Simulation summary

Li$_{3}$CuO$_{2}$F$_{2}$ (Cmmm, No. 65) was studied in r²SCAN, where its convex hull distance ΔE$_{hull}$ equals 36 meV per atom, its cohesive energy (E$_{coh}$) equals 4.20 eV per atom and its mass density equals 3.73 g/cm3.
Within r2SCAN+rVV10, RbKPoSe$_{4}$ (Cm, No. 8) is found to have a convex hull distance ΔE$_{hull}$ of 3 meV per atom, a cohesive energy (E$_{coh}$) of 2.91 eV per atom, a mass density of 4.91 g/cm3 and a formation enthalpy with spin-orbit coupling of -0.754 eV per atom.
Within r2SCAN+U, RbNpVO$_{6}$ (C2, No. 5) is found to have a convex hull distance ΔE$_{hull}$ of 0.0 meV per atom and a mass density of 4.61 g/cm3.
Within r²SCAN, CsRb(ClO$_{3}$)$_{2}$ (C2/c, No. 15) is found to have a convex hull distance ΔE$_{hull}$ of 115 meV per atom, a cohesive energy (E$_{coh}$) of 2.90 eV per atom and a mass density of 3.02 g/cm3.
KTl$_{2}$Cl$_{3}$ (Immm, No. 71) was studied in r2SCAN+rVV10, where its convex hull distance ΔE$_{hull}$ equals 25 meV per atom, its cohesive energy (E$_{coh}$) equals 3.14 eV per atom, its mass density equals 4.86 g/cm3 and its formation enthalpy with spin-orbit coupling equals -1.488 eV per atom.
Within r²SCAN, CaHfV$_{2}$O$_{8}$ (I$\bar{4}$m2, No. 119) is found to have a convex hull distance ΔE$_{hull}$ of 5 meV per atom, a cohesive energy (E$_{coh}$) of 6.44 eV per atom, a mass density of 4.98 g/cm3 and a formation enthalpy with spin-orbit coupling of -3.066 eV per atom.
Within r²SCAN, Na2Ho2B2TeO10 (P21/c) (remark: 4f levels left out) is found to have a convex hull distance ΔE$_{hull}$ of 0.0 meV per atom, a mass density of 5.62 g/cm3 and a formation enthalpy with spin-orbit coupling of -2.660 eV per atom.
Within r2SCAN+rVV10, Ba$_{2}$RhIrSi$_{2}$ (P$\bar{4}$m2, No. 115) is found to have a convex hull distance ΔE$_{hull}$ of 0.0 meV per atom, a cohesive energy (E$_{coh}$) of 5.42 eV per atom, a mass density of 6.28 g/cm3 and a formation enthalpy with spin-orbit coupling of -0.817 eV per atom.
barium chlorate (Ba(ClO$_{3}$)$_{2}$) (Fdd2, No. 43) was studied in r²SCAN, where its convex hull distance ΔE$_{hull}$ equals 131 meV per atom, its cohesive energy (E$_{coh}$) equals 3.28 eV per atom and its mass density equals 3.31 g/cm3.
SrCuW$_{2}$O$_{8}$ (P$\bar{1}$, No. 2) was studied in r2SCAN+U, where its convex hull distance ΔE$_{hull}$ equals 46 meV per atom and its mass density equals 6.58 g/cm3.
CsCo$_{2}$PuCl$_{8}$ (R32, No. 155) was studied in r2SCAN+U+rVV10, where its convex hull distance ΔE$_{hull}$ equals 98 meV per atom, its mass density equals 3.84 g/cm3 and its formation enthalpy with spin-orbit coupling equals -1.635 eV per atom.
Ba$_{3}$AlP$_{3}$ (Pnma, No. 62) was studied in r2SCAN+rVV10, where its convex hull distance ΔE$_{hull}$ equals 39 meV per atom, its cohesive energy (E$_{coh}$) equals 4.22 eV per atom and its mass density equals 4.24 g/cm3.
Within r2SCAN+rVV10, MgHgCl$_{2}$ (R$\bar{3}$m, No. 166) is found to have a convex hull distance ΔE$_{hull}$ of 90 meV per atom, a cohesive energy (E$_{coh}$) of 2.88 eV per atom, a mass density of 4.47 g/cm3 and a formation enthalpy with spin-orbit coupling of -1.562 eV per atom.
In experiments on MgSn(SO4)3 (rhombohedral), the density is 3.2 g/cm³. MgSn(SO4)3 (R3c) was studied in r²SCAN, where its convex hull distance ΔE$_{hull}$ equals 0.0 meV per atom, its cohesive energy (E$_{coh}$) equals 4.53 eV per atom, its mass density equals 3.03 g/cm3 and its formation enthalpy with spin-orbit coupling equals -1.709 eV per atom.
RbPtUS$_{3}$ (Cmcm, No. 63) was studied in r²SCAN (remark: One compound that might be among its lowest competing phases, Rb2Pt4U6S17 (structure by analogy, space group P4/mnc, with 58 atoms in its primitive cell), went uncalculated, so the energy above the hull may be too low), where its convex hull distance ΔE$_{hull}$ equals 37 meV per atom.
C5H9FN2O3 (P212121) was studied in r2SCAN+rVV10, where its convex hull distance ΔE$_{hull}$ equals 164 meV per atom, its cohesive energy (E$_{coh}$) equals 4.54 eV per atom and its mass density equals 1.51 g/cm3.
Sr$_{4}$Cu$_{2}$WMoO$_{12}$ (P4/m, No. 83) was studied in r²SCAN, where its convex hull distance ΔE$_{hull}$ equals 34 meV per atom, its cohesive energy (E$_{coh}$) equals 5.58 eV per atom, its mass density equals 6.37 g/cm3 and its formation enthalpy with spin-orbit coupling equals -2.449 eV per atom.
Within r2SCAN+rVV10, TlPuBr5 (C2/c) is found to have a convex hull distance ΔE$_{hull}$ of 63 meV per atom, a cohesive energy (E$_{coh}$) of 3.29 eV per atom, a mass density of 5.90 g/cm3 and a formation enthalpy with spin-orbit coupling of -1.354 eV per atom.
TlRe$_{6}$Se$_{8}$Cl$_{3}$ (P$\bar{1}$, No. 2) was studied in r²SCAN, where its convex hull distance ΔE$_{hull}$ equals 0.0 meV per atom, its cohesive energy (E$_{coh}$) equals 4.65 eV per atom, its mass density equals 7.88 g/cm3 and its formation enthalpy with spin-orbit coupling equals -0.642 eV per atom.
SrNpF$_{6}$ (Fm$\bar{3}$m, No. 225) was studied in r2SCAN+U, where its convex hull distance ΔE$_{hull}$ equals 93 meV per atom and its mass density equals 3.77 g/cm3.
Ba$_{4}$ScPu$_{3}$O$_{12}$ (C2/m, No. 12) was studied in r2SCAN+U, where its convex hull distance ΔE$_{hull}$ equals 31 meV per atom and its mass density equals 7.80 g/cm3.
C13H13CuN3O3 (P21) was studied in r2SCAN+rVV10, where its convex hull distance ΔE$_{hull}$ equals 249 meV per atom, its cohesive energy (E$_{coh}$) equals 4.94 eV per atom and its mass density equals 1.65 g/cm3.
Li$_{3}$Mg$_{2}$PuO$_{6}$ (C2/m, No. 12) was studied in r2SCAN+U, where its convex hull distance ΔE$_{hull}$ equals 51 meV per atom and its mass density equals 5.57 g/cm3.
CsF$_{4}$ (P2$_{1}$/c, No. 14) was studied in r²SCAN, where its convex hull distance ΔE$_{hull}$ equals 18 meV per atom, its cohesive energy (E$_{coh}$) equals 2.10 eV per atom and its mass density equals 3.41 g/cm3.